Calculated properties

Calculations on V5CoSi2 (space group P-4m2) with PET-OMat-S (machine-learned potential) yield a cell volume V of 100.5 Å³, a number of atoms in the cell of 8 and a volume per atom of 12.56 Å³.

With DFT (r2SCAN), we obtain for CaCe3Co4Si4 (space group P4mm) a cell volume V of 221.9 Å³, a number of atoms in the cell of 12 and a volume per atom of 18.49 Å³.

With vdW-DF2, we obtain for TiNAt (space group Pmmn) a cell volume V of 145.4 Å³ and a number of atoms in the cell of 6.

Calculations on Nb2Se (space group P4/nmm) with HSE06+D3(BJ) yield a cell volume V of 103.6 Å³ and a number of atoms in the cell of 6.

With DFT (r2SCAN), we obtain for PtNi3GeSi3 (space group Pm) a cell volume V (Z = 1) of 104.7 Å³.

With DFT (r2SCAN), we obtain for U2MoWB8 (space group Amm2) (remark: doubtful) a cell volume V of 253.9 Å³ and a number of atoms in the cell of 24.

With DFT (r2SCAN), we obtain for Y3GaO6 (space group R3) a cell volume V (hexagonal axes, 30 atoms) of 393.5 Å³.

With DFT (PBEsol), we obtain for Sc3Sn2N4 (space group R-3m) a cell volume V (hexagonal axes, 27 atoms) of 427.6 Å³.

Calculations on HgIn2Se4 (space group P-42m) with hybrid DFT (HSE06) yield a cell volume V of 206.9 Å³ and a number of formula units Z of 1.

With hybrid DFT (HSE06), we obtain for Cr6O (space group P-31m) a cell volume V of 73.71 Å³ and a number of atoms in the cell of 7.

Calculations on TiTe (space group I4_1md) with hybrid DFT (HSE06) yield a cell volume V (8 atoms) of 164.5 Å³.

With MACE-MPA-0 (machine-learned potential), we obtain for HgZn3S2Te2 (space group P3m1) a cell volume V of 211.1 Å³ and a number of formula units Z of 1.

With DFT (r2SCAN), we obtain for Rb2PdF5 (space group P4/mmm) a cell volume V (Z = 1) of 154.3 Å³ and a volume per atom of 19.29 Å³.

With DFT (PBE), we obtain for ScO (space group Fm-3m) a cell volume V of 89.28 Å³, a number of atoms in the cell of 8 and a volume per atom of 11.16 Å³.

With DFT (r2SCAN), we obtain for V16NSe15 (space group Cm) a cell volume V (Z = 2) of 1137 Å³.

With optB88-vdW, we obtain for Sb2S3 (space group P-3m1) a cell volume V (5 atoms) of 128.8 Å³.

With DFT (PBEsol), we obtain for Ir8Ni (space group I4/mmm) a cell volume V of 247.6 Å³, a number of atoms in the cell of 18 and a volume per atom of 13.76 Å³.

With DFT (LDA), we obtain for TiPtAg (space group I4mm) a cell volume V (Z = 2) of 92.50 Å³ and a volume per atom of 15.42 Å³.

With r²SCAN+D4, we obtain for H2SeO3 (space group P-1) a cell volume V (12 atoms) of 134.8 Å³.

With r²SCAN+rVV10, we obtain for PtSeTe (space group P3m1) a cell volume V (Z = 1) of 67.85 Å³.

With DFT (r2SCAN), we obtain for CaPbO3 (space group P-1) a cell volume V of 837.0 Å³ and a number of atoms in the cell of 60.

Calculations on Pb3Hg3SeTe5 (space group Cm) with DFT (r2SCAN) yield a cell volume V (Z = 2) of 866.2 Å³.

With r²SCAN+U, we obtain for Ba2CaCr2F14 (space group P2/c) a cell volume V of 570.4 Å³ and a number of atoms in the cell of 38.

With DFT (r2SCAN), we obtain for LiCu2 (space group P-3m1) a cell volume V (Z = 1) of 35.80 Å³ and a volume per atom of 11.93 Å³.

With MACE-MPA-0+D3(BJ) (machine-learned potential), we obtain for Sn3GeO8 (space group Cm) a cell volume V of 322.5 Å³ and a number of formula units Z of 2.

Calculations on Ra4Ir2O9 (space group P-3m1) with DFT (r2SCAN) yield a cell volume V (Z = 1) of 251.4 Å³.

With DFT (r2SCAN), we obtain for L10 TiGa (space group P4/mmm) a cell volume V of 30.86 Å³ and a number of formula units Z of 1.

Calculations on Zn4S3Se (space group P3m1) with CHGNet 0.3.0 (machine-learned potential) yield a cell volume V of 168.2 Å³ and a number of formula units Z of 1.

With PET-OMat-S (machine-learned potential), we obtain for antifluorite Mg2Sn (space group Fm-3m) a cell volume V (Z = 4) of 315.2 Å³ and a volume per atom of 26.26 Å³.

Calculations on TiNiGe (space group P4/nmm) with DFT (r2SCAN) yield a cell volume V of 83.66 Å³ and a number of atoms in the cell of 6.

Calculations on KWO3 (space group Pm-3m) with r²SCAN+rVV10 yield a cell volume V of 60.23 Å³ and a number of atoms in the cell of 5.

Calculations on CaRhGe3 (space group I4mm) with DFT (PBEsol) yield a cell volume V (Z = 2) of 190.1 Å³.